When TaCuZnGa in Pmmm is calculated with r²SCAN, the field gradient Vzz (Ga) is 10.8 ×10²¹ V/m², the field gradient's asymmetry (Ga) is 0.14, the quadrupole coupling size (Ga) is 44.5 MHz and the highest NQR line (Ga) is 22.3 MHz. When Sr₃AgPtO₆ in R3̄c, rhombohedral is calculated with r²SCAN, the field gradient Vzz (O) is 9.86 ×10²¹ V/m², the field gradient's asymmetry (O) is 0.55, the quadrupole coupling size (O) is 6.10 MHz and the highest NQR line (O) is 1.74 MHz. We ran r²SCAN on Ti₂NbAl in Cmcm, orthorhombic and found that its field gradient Vzz (Ti) is 2.44 ×10²¹ V/m², its field gradient's asymmetry (Ti) is 0.12, its quadrupole coupling size (Ti) is 14.6 MHz, its highest NQR line (Ti) is 3.12 MHz, its field gradient Vzz (Nb) is -1.90 ×10²¹ V/m² and its field gradient's asymmetry (Nb) is 0.76. We ran r²SCAN on CsPO₂Cl₂ in Pnma, orthorhombic and found that its field gradient Vzz (O) is 7.64 ×10²¹ V/m², its field gradient's asymmetry (O) is 0.15, its quadrupole coupling size (O) is 4.73 MHz and its highest NQR line (O) is 1.41 MHz. We ran r²SCAN on Y₂CoRh in P4/mmm, tetragonal and found that its field gradient Vzz (Y) is -0.15 ×10²¹ V/m², its field gradient's asymmetry (Y) is 0.00, its field gradient Vzz (Co) is 0.47 ×10²¹ V/m², its field gradient's asymmetry (Co) is 0.00, its quadrupole coupling size (Co) is 4.81 MHz and its highest NQR line (Co) is 1.03 MHz. We ran r²SCAN on ScPt3In2 in Cmmm and found that its field gradient Vzz (Sc) is 0.87 ×10²¹ V/m², its field gradient's asymmetry (Sc) is 0.43, its quadrupole coupling size (Sc) is 4.64 MHz and its highest NQR line (Sc) is 0.975 MHz. We ran r2SCAN+rVV10 on Li₃Y₃ZrTe₈ in R3̄m, rhombohedral and found that its field gradient Vzz (Zr) is -1.62 ×10²¹ V/m², its field gradient's asymmetry (Zr) is 0.00, its quadrupole coupling size (Zr) is 6.91 MHz and its highest NQR line (Zr) is 2.07 MHz. We ran r2SCAN+U on Cs₂PuO₂Br₄ in P2₁/c, monoclinic and found that its field gradient Vzz (Cs) is 1.83 ×10²¹ V/m², its field gradient's asymmetry (Cs) is 0.72, its quadrupole coupling size (Cs) is 0.151 MHz, its highest NQR line (Cs) is 0.031 MHz, its field gradient Vzz (O) is 2.83 ×10²¹ V/m² and its field gradient's asymmetry (O) is 0.15. When VTeS in C2/m, monoclinic is calculated with r2SCAN+rVV10, the field gradient Vzz (V) is 3.25 ×10²¹ V/m², the field gradient's asymmetry (V) is 0.81, the quadrupole coupling size (V) is 4.09 MHz, the highest NQR line (V) is 0.815 MHz, the field gradient Vzz (Te) is 36.7 ×10²¹ V/m² and the field gradient's asymmetry (Te) is 0.15. We ran r²SCAN on Y₂RuSi₂ in C2/m, monoclinic and found that its field gradient Vzz (Ru) is -4.26 ×10²¹ V/m², its field gradient's asymmetry (Ru) is 0.93, its quadrupole coupling size (Ru) is 47.4 MHz and its highest NQR line (Ru) is 12.7 MHz. When Sc4MgAgIn2 in R-3m is calculated with r²SCAN, the field gradient Vzz (Mg) is -0.35 ×10²¹ V/m², the field gradient's asymmetry (Mg) is 0.00, the quadrupole coupling size (Mg) is 1.69 MHz, the highest NQR line (Mg) is 0.507 MHz, the field gradient Vzz (Ag) is 2.73 ×10²¹ V/m² and the field gradient's asymmetry (Ag) is 0.00. We ran r2SCAN+U on Ca₃MgFe₂(CO₃)₆ in P1̄, triclinic and found that its field gradient Vzz (Mg) is -0.22 ×10²¹ V/m², its field gradient's asymmetry (Mg) is 0.36, its quadrupole coupling size (Mg) is 1.05 MHz, its highest NQR line (Mg) is 0.309 MHz, its field gradient Vzz (Fe) is 19.1 ×10²¹ V/m² and its field gradient's asymmetry (Fe) is 0.14. We ran r2SCAN+rVV10 on Mn₂TaTe₃ in P2₁/m, monoclinic and found that its field gradient Vzz (Ta) is -14.9 ×10²¹ V/m², its field gradient's asymmetry (Ta) is 0.02, its quadrupole coupling size (Ta) is 1140 MHz and its highest NQR line (Ta) is 244 MHz. We ran r²SCAN on CaGaF₅ in C2/c, monoclinic and found that its field gradient Vzz (Ca) is -2.12 ×10²¹ V/m², its field gradient's asymmetry (Ca) is 0.57, its quadrupole coupling size (Ca) is 2.09 MHz, its highest NQR line (Ca) is 0.433 MHz, its field gradient Vzz (Ga) is 7.04 ×10²¹ V/m² and its field gradient's asymmetry (Ga) is 0.87. When MnRhPt₂ in P4/mmm, tetragonal is calculated with r²SCAN, the field gradient Vzz (Mn) is -0.56 ×10²¹ V/m², the field gradient's asymmetry (Mn) is 0.00, the quadrupole coupling size (Mn) is 4.44 MHz, the highest NQR line (Mn) is 1.33 MHz and the field gradient's asymmetry (Rh) is 0.00. We ran r2SCAN+rVV10 on KGdTe₂ in R3̄m, rhombohedral and found that its field gradient Vzz (K) is -0.82 ×10²¹ V/m², its field gradient's asymmetry (K) is 0.00, its quadrupole coupling size (K) is 1.20 MHz, its highest NQR line (K) is 0.599 MHz, its field gradient Vzz (Gd) is 0.54 ×10²¹ V/m² and its field gradient's asymmetry (Gd) is 0.13.